Computed values

According to DFT-PBE, B2 LiF has a unit cell volume of 16.66 Å³, a number of formula units Z of 1 and a volume per atom of 8.331 Å³.
According to DFT-r2SCAN, rock-salt InTe has a unit cell volume of 240.6 Å³ and a number of formula units Z of 4.
At the DFT-PBEsol level, Mn2Ir (space group C2/m) shows a unit cell volume (12 atoms) of 139.7 Å³.
At the optB88-vdW level, RbCaCl3 (space group Pm-3m) shows a unit cell volume of 152.6 Å³ and a number of formula units Z of 1.
According to DFT-PBEsol, TlCu₂VO₄ (space group No. 114) has a unit cell volume of 254.4 Å³ and a number of formula units Z of 2.
At the PET-MAD-S 1.6 (machine-learned potential) level, TaW (space group No. 65) shows a unit cell volume (4 atoms) of 67.44 Å³.
At the MACE-MPA-0 (machine-learned potential) level, PdFeOTe (space group P4/nmm) (remark: doubtful: this method may have relaxed the cell to another structure than the given one) shows a unit cell volume of 139.6 Å³ and a number of formula units Z of 2.
According to DFT-HSE06, MgCdS2 (space group P-4m2) has a unit cell volume of 96.04 Å³ and a number of formula units Z of 1.
At the PET-OMat-S (machine-learned potential) level, LuTaO₄ (space group No. 13) shows a unit cell volume (Z = 2) of 150.8 Å³ and a volume per atom of 12.57 Å³.
According to DFT-PBE, GeSiO₄ (space group No. 20) has a unit cell volume of 367.3 Å³ and a number of formula units Z of 4.
According to DFT (LDA), Cd₂SSe (space group No. 160) has a unit cell volume (hexagonal axes) of 311.1 Å³ and a number of atoms in the cell of 12.
At the DFT-HSE06 level, Be2SeS (space group Pna21) shows a unit cell volume of 250.1 Å³ and a number of atoms in the cell of 16.